OFR2 gives chromium diarsenide (CrAs₂) [Pnnm, No. 58] (remark: not the ground state; doubtful) a ΔE (vs. C2/m phase) of -76.75 meV atom⁻¹.